compound  symmetry  system  theory  remark  electronic specific-heat coefficient γ [mJ/(mol K²)]  lab value
B20 manganese silicide (MnSi)  P2₁3  biaxially strained by +0.5% in the (110) plane  PBEsol+DMFT  -  11.188  unstrained MnSi (B20, P213): Sommerfeld coefficient 36 mJ/(mol K²) (helical magnetic state)
Pd₂NiSi₄  C2/m  -  PBEsol+DMFT  -  5.579  -
Sr₂RhFeSn₂  P4̄m2  -  PBEsol+DMFT  not the ground state  36.324  -
Co2NiCdN  P4/mmm  -  PBEsol+DMFT  -  53.45  -
ZrTiN₂  Pmma  -  PBEsol+DMFT  -  3.424  -
ScPtNiZn  I4̄m2  -  PBEsol+DMFT  -  3.776  -
Y₂TaNbSn₂  P4̄m2  +4.5% [110]/[001] shear strain  PBEsol+DMFT  -  19.038  -
VRu₂HfN₄  P3m1  -  PBEsol+DMFT  -  11.224  -